Compound; Space group; Functional; Result
monoclinic CuSc5Hf2Ta8O32; C2; HSE; "volume of the conventional unit cell 1125 Å³; number of atoms in the cell 96"
Pb2Bi2Te4S; P-3m1; r2SCAN+rVV10; "unit-cell volume 295.2 Å³; number of atoms in the cell 9; volume per atom 32.80 Å³"
monoclinic NbTiCN; P2/m; PET-OMat-S (machine-learned potential); "cell volume V 84.52 Å³; number of atoms in the cell 8"
tetragonal CoCu2Al3; P4/mmm; GGA-PBEsol; "unit-cell volume 74.05 Å³; number of formula units Z 1; volume per atom 12.34 Å³"
Cs3InBr6; Fm-3m; LDA; "unit cell volume 1618 Å³; number of formula units Z 4; volume per atom 40.44 Å³"
orthorhombic LaGaSi; Pmma; r²SCAN; "cell volume V (Z = 2) 135.3 Å³; volume per atom 22.55 Å³"
tetragonal MgTi4Co5; P4/mmm; LDA; "unit-cell volume (Z = 1) 123.8 Å³; volume per atom 12.38 Å³"
orthorhombic Li2MgSiS4; Pmn2_1; r²SCAN; unit cell volume (Z = 2) 322.4 Å³
rhombohedral TiBiRu2O6; R3; GGA-PBE; conventional cell volume (hexagonal axes, 30 atoms) 359.6 Å³
orthorhombic ScCoNi2B2; Cccm; r2SCAN+rVV10; cell volume V (24 atoms) 243.1 Å³
orthorhombic ordered Mg0.2Zn0.8S; Cmc2_1; r2SCAN+rVV10; volume of the unit cell (40 atoms) 798.8 Å³
Li3PTeSe3; Cm; r²SCAN; unit-cell volume (Z = 2) 393.1 Å³